Compound	Space group	Case	Method	Remark	Result	experimental value
PuF3 (plutonium trifluoride)	P6_3/mmc, hexagonal	-	DFT (PBEsol)	-	formation energy -3.68 eV per atom	PuF3 (P-3c1): formation enthalpy -375 kcal/mol (298 K)
Sr2ZnN2(001)/MgS(100)	-	-	r2SCAN+rVV10	-	interfacial work of separation 0.98 J/m2; shortest interatomic distance across the interface 2.65 angstrom; dipole potential step across the interface -2.68 eV	-
Sr2Ir3ZnSi4	P-4m2, tetragonal	-	r2SCAN meta-GGA	-	formation energy -0.69 eV per atom	-
ordered Mg0.2Cd0.8Te	I-4m2, tetragonal	Te_Cd defect, Wyckoff 4e, fractional coordinates (0, 0, 0.4), defect formation energy minimized over allowed chemical potentials	r2SCAN+rVV10 with HSE06 band edges	further charges may be stable	formation energy with the Fermi level at midgap 1.62 eV	-
PbS2 (lead(IV) sulfide)	Pa-3, cubic	-	r2SCAN+rVV10	-	stiffness matrix element C11 69.6 GPa; stiffness matrix element C12 38.2 GPa; stiffness matrix element C44 5.5 GPa	-
Mg2Y	P6/mmm, hexagonal	-	DFT (PBEsol)	-	lowest optical phonon frequency at Γ (imaginary shown as negative) 98.92 cm-1; ρ_ph(300 K) in the ab plane 23.84 micro-ohm cm; c-axis electron-phonon resistivity at room temperature 15.14 micro-ohm cm; λ_e-ph 0.332; mean free path of electrons at room temperature 7.276 nm	-
Fr4TlBr5	I4	-	r2SCAN shifted to the HSE06 gap+SOC	-	n_∞ 1.75; high-frequency dielectric constant 3.06; refractive index at a wavelength of 589 nm 1.79; birefringence Δn at long wavelengths 0.003; birefringence Δn at 589 nm 0.002; V-number 24	-
CaScIrO6	P-31c, trigonal	-	r2SCAN meta-GGA	-	stiffness matrix element C11 216 GPa; stiffness matrix element C12 109 GPa; stiffness matrix element C13 68.0 GPa; stiffness matrix element C33 98.1 GPa; stiffness matrix element C44 50.4 GPa; stiffness matrix element C15 12.8 GPa	-
MgSc4PdCu2	R-3m, rhombohedral	Au_Pd defect, 1-in-4 replacement	DFT (PBEsol)	-	substitution energy 0.09 eV	-
Ca3Ge2As4	P2_1/c, monoclinic	P_As defect, Wyckoff 4e, fractional coordinates (0.03, 0.69, 0.22), defect formation energy minimized over allowed chemical potentials	r2SCAN with HSE06 band edges	-	formation energy with the Fermi level at midgap 0.03 eV	-
Fe2Ru9Ag	P4/mmm, tetragonal	-	rMS-RPBEl	-	total magnetic moment per atom 0.07 μB/atom	-
UIrSi	Pnma, orthorhombic	-	r2SCAN meta-GGA	-	plasma energy 0.96 eV; v_F,rms 1.22 ×10⁵ m/s; ρ_0λ product 69.9 ×10⁻¹⁶ Ω m²; ω_p,min 0.74 eV; Drude plasma energy (maximum over directions) 1.14 eV; ρ × λ (best axis) 46.3 ×10⁻¹⁶ Ω m²	-
Cs2PdI2Cl4	I4/mmm, tetragonal	conduction electrons	r2SCAN+SOC	The undoped crystal's own electrons and holes change the coefficient by 10 μV/K or more up to 10¹⁹ per cm³ at 900 K, and the second set's often at heavier doping and lower temperature too. Those values hang on the gap, and on giving electrons and holes the same relaxation time. r2SCAN usually makes a gap too narrow. HSE06 gives these bands a gap of 1.30 eV	thermoelectric power (TEP) at room temperature with doping of 1e+18 per cubic centimetre -467 μV/K; thermoelectric power (TEP) at room temperature with doping of 1e+19 per cubic centimetre -275 μV/K; thermoelectric power (TEP) at room temperature with doping of 1e+20 per cubic centimetre -126 μV/K; thermoelectric power (TEP) at room temperature with doping of 1e+21 per cubic centimetre -28 μV/K	-
BaDy2PdO5	P4/mbm, tetragonal	-	r2SCAN meta-GGA	-	electron effective mass in the ab plane 5.8 m₀; electron effective mass along [001] 1.8 m₀	-
MgNi2TeO6	P2_1/c, monoclinic	-	r2SCAN+U	-	frequency of the highest phonon mode 802 cm-1; highest longitudinal-optic mode frequency at the Brillouin zone centre 802 cm-1; centroid of the phonon DOS 377 cm-1; θ_D (from mean phonon frequency) 724 K; largest gap in the vibrational density of states (VDOS) 29 cm-1; ZPE 70.2 meV/atom	-
Bi2MnTiO6	R3, rhombohedral	-	r2SCAN+U	-	average partial charge on bismuth by Bader partitioning 1.94 e; average partial charge on manganese by Bader partitioning 1.54 e; average partial charge on titanium by Bader partitioning 2.34 e; average partial charge on oxygen by Bader partitioning -1.29 e	-
Y3Pt7Si4	C2/m, monoclinic	-	r2SCAN meta-GGA	-	modulus of rigidity (G) 72 GPa; E-modulus 188 GPa	-
Ti3CSb	Cmcm	-	r2SCAN meta-GGA	-	modulus of rigidity (G) 74.0 GPa; E-modulus 190 GPa; Poisson's coefficient ν 0.28; density 6.03 g/cm³; B 138 GPa; universal anisotropy index A^U 1.3	-
LaRh3B2	P6/mmm, hexagonal	-	r2SCAN meta-GGA	-	ρ (I ∥ a) at room temperature 68 micro-ohm cm; electrical resistivity along the c axis at room temperature 16 micro-ohm cm	-
Ti3Ta2NbMn6Ge5Si	Amm2	-	r2SCAN meta-GGA	the magnetic order is undecided	total magnetic moment per atom 0.00 μB/atom	-
Ti4NiAu	P4/mmm, tetragonal	-	DFT-LDA	-	formation energy -0.35 eV per atom	-
LaPt1.5Ru0.5	Fd-3m, cubic	substitutionally disordered alloy	r2SCAN meta-GGA	-	average Ru–Ru nearest-neighbor distance 2.67 angstrom; mean separation between nearest-neighbor ruthenium and platinum atoms 2.74 angstrom; average Pt–Pt nearest-neighbor distance 2.77 angstrom	-
Mg2CuIn3	Cmcm, orthorhombic	-	r2SCAN meta-GGA	-	resistivity–mean free path product along the worst axis 16.0 ×10⁻¹⁶ Ω m²	-
Sr11In7	Fm-3m	(100) surface, ending in Sr6In4 over 4 Sr	r2SCAN meta-GGA	-	workfunction 2.88 eV	-
CuAlCl4 (cuprous aluminum tetrachloride)	P-42c, tetragonal	-	r2SCAN meta-GGA	-	phonon free energy at 50 K 35 meV/atom; phonon free energy at 100 K 30 meV/atom; phonon free energy at 298 K -25 meV/atom; phonon free energy at 600 K -165 meV/atom; phonon free energy at 1000 K -409 meV/atom	-
vertical PdS2/HfSSe heterostructure of monolayers	-	-	HSE06 with r2SCAN's spin-orbit shift	-	calculated energy gap of the bottom layer 1.41 eV; calculated energy gap of the top layer 2.21 eV	-
MgNiSi	Pnma, orthorhombic	-	r2SCAN meta-GGA	-	plasma energy 4.64 eV; v_F,rms 5.67 ×10⁵ m/s; ρ_0λ product 14.1 ×10⁻¹⁶ Ω m²; ω_p,min 3.42 eV; Drude plasma energy (maximum over directions) 5.64 eV; ρ × λ (best axis) 9.88 ×10⁻¹⁶ Ω m²	-
MgHgS2	R3m	at 1 GPa	DFT (PBEsol)	-	calculated E_g^dir 0.735 eV	-
TiRu2Ni3Al4	-	(110) film, about 8 Å thick, with Ag for the outermost Al	r2SCAN meta-GGA	-	average DOS within approximately ±0.2 eV of the Fermi level 0.630 states/eV per atom	-
BaSrAg	I4mm	-	r2SCAN meta-GGA	-	real dielectric function ε_1(633 nm) -8.0; imaginary permittivity ε″ at 633 nm 9.1	-
Sc3Zr2N4	R-3m, rhombohedral	(10-14) surface plane	r2SCAN meta-GGA	-	workfunction 2.64 eV	-
KYP2O7 (potassium yttrium pyrophosphate)	P2_1/c, monoclinic	-	r2SCAN+SOC	-	spin splitting of the valence band 0.00 meV; linear-in-k valence-band spin-splitting parameter 0.00 eV Å; SOC-induced conduction-band spin splitting 0.00 meV; k-linear conduction-band spin-splitting coefficient 0.00 eV Å	-